Simulation summary

When Ti<sub>5</sub>Ga<sub>2</sub>As (space group Amm2, orthorhombic) is calculated with r2SCAN, the Ti 3d partial density of states at the Fermi level per eV per Ti atom is 0.84, the Ga 4s partial density of states at the Fermi level per eV per Ga atom is 0.003, the Ga 4p partial density of states at the Fermi level per eV per Ga atom is 0.11, the As 4s partial density of states at the Fermi level per eV per As atom is 0.002 and the As 4p partial density of states at the Fermi level per eV per As atom is 0.056.

When YMg2 (space group Fd-3m) is calculated with r2SCAN, the Y 4d partial density of states at the Fermi level per eV per Y atom is 1.81.

We ran r2SCAN on SrIr2In9 (space group P6/mmm) and found that its Sr 4d partial density of states at the Fermi level per eV per Sr atom is 0.20, its Ir 5d partial density of states at the Fermi level per eV per Ir atom is 0.19, its In 5s partial density of states at the Fermi level per eV per In atom is 0.030 and its In 5p partial density of states at the Fermi level per eV per In atom is 0.13.

When TlU<sub>2</sub>Se<sub>6</sub> (space group Immm, orthorhombic) is calculated with r²SCAN+rVV10, the Tl 6s partial density of states at the Fermi level per eV per Tl atom is 0.001, the Tl 6p partial density of states at the Fermi level per eV per Tl atom is 0.002, the U 6d partial density of states at the Fermi level per eV per U atom is 0.015, the U 5f partial density of states at the Fermi level per eV per U atom is 0.33 and the Se 4p partial density of states at the Fermi level per eV per Se atom is 0.082.

We ran r2SCAN on ZrZn5 (space group P6/mmm) and found that its Zr 4d partial density of states at the Fermi level per eV per Zr atom is 1.42 and its Zn 3d partial density of states at the Fermi level per eV per Zn atom is 0.009.

We ran r2SCAN on Sr<sub>5</sub>ZnIn<sub>2</sub> (space group Pbam, orthorhombic) and found that its Sr 4d partial density of states at the Fermi level per eV per Sr atom is 0.18, its Zn 3d partial density of states at the Fermi level per eV per Zn atom is 0.002, its In 5s partial density of states at the Fermi level per eV per In atom is 0.010 and its In 5p partial density of states at the Fermi level per eV per In atom is 0.31.

When CoPdAl<sub>2</sub> (space group P4/mmm, tetragonal) is calculated with r2SCAN, the Co 3d partial density of states at the Fermi level per eV per Co atom is 0.34, the Pd 4d partial density of states at the Fermi level per eV per Pd atom is 0.18 and the Al 3p partial density of states at the Fermi level per eV per Al atom is 0.19.

We ran r2SCAN on CaPd<sub>2</sub>P (space group Cmcm, orthorhombic) and found that its Ca 3d partial density of states at the Fermi level per eV per Ca atom is 0.23, its Pd 4d partial density of states at the Fermi level per eV per Pd atom is 0.25 and its P 3p partial density of states at the Fermi level per eV per P atom is 0.44.

We ran r2SCAN on V<sub>6</sub>MoIr (space group Amm2, orthorhombic) and found that its V 3d partial density of states at the Fermi level per eV per V atom is 0.78, its Mo 4d partial density of states at the Fermi level per eV per Mo atom is 0.36 and its Ir 5d partial density of states at the Fermi level per eV per Ir atom is 0.20.

We ran r2SCAN on Y<sub>4</sub>GaSi<sub>3</sub> (space group Pmm2, orthorhombic) and found that its Y 4d partial density of states at the Fermi level per eV per Y atom is 0.74, its Ga 4s partial density of states at the Fermi level per eV per Ga atom is 0.011, its Ga 4p partial density of states at the Fermi level per eV per Ga atom is 0.24 and its Si 3p partial density of states at the Fermi level per eV per Si atom is 0.15.

We ran r²SCAN+U on AgCuPtO<sub>4</sub> (space group Imma, orthorhombic) and found that its Ag 4d partial density of states at the Fermi level per eV per Ag atom is 0.35, its Cu 3d partial density of states at the Fermi level per eV per Cu atom is 0.12, its Pt 5d partial density of states at the Fermi level per eV per Pt atom is 0.40 and its O 2p partial density of states at the Fermi level per eV per O atom is 0.28.

We ran r2SCAN on V3Rh2Ir (space group Cmmm) and found that its V 3d partial density of states at the Fermi level per eV per V atom is 1.14, its Rh 4d partial density of states at the Fermi level per eV per Rh atom is 0.39 and its Ir 5d partial density of states at the Fermi level per eV per Ir atom is 0.33.

We ran r2SCAN on Pr<sub>2</sub>B<sub>5</sub> (space group C2/c, monoclinic) and found that its Pr 5d partial density of states at the Fermi level per eV per Pr atom is 0.55 and its B 2p partial density of states at the Fermi level per eV per B atom is 0.11.

We ran r2SCAN on LaZnGaAl<sub>2</sub> (space group I-4m2, tetragonal) and found that its La 5d partial density of states at the Fermi level per eV per La atom is 0.27, its La 4f partial density of states at the Fermi level per eV per La atom is 0.10, its Zn 3d partial density of states at the Fermi level per eV per Zn atom is 0.007, its Ga 4s partial density of states at the Fermi level per eV per Ga atom is 0.056, its Ga 4p partial density of states at the Fermi level per eV per Ga atom is 0.12 and its Al 3p partial density of states at the Fermi level per eV per Al atom is 0.18.

We ran r2SCAN on VPt<sub>6</sub>Zn (space group P4/mmm, tetragonal) and found that its V 3d partial density of states at the Fermi level per eV per V atom is 1.08, its Pt 5d partial density of states at the Fermi level per eV per Pt atom is 0.79 and its Zn 3d partial density of states at the Fermi level per eV per Zn atom is 0.006.

We ran r2SCAN on Hf<sub>4</sub>SbAs<sub>2</sub>P (space group P-6m2, hexagonal) and found that its Hf 5d partial density of states at the Fermi level per eV per Hf atom is 0.41, its Sb 5s partial density of states at the Fermi level per eV per Sb atom is 0.010, its Sb 5p partial density of states at the Fermi level per eV per Sb atom is 0.054, its As 4s partial density of states at the Fermi level per eV per As atom is 0.002, its As 4p partial density of states at the Fermi level per eV per As atom is 0.037 and its P 3p partial density of states at the Fermi level per eV per P atom is 0.039.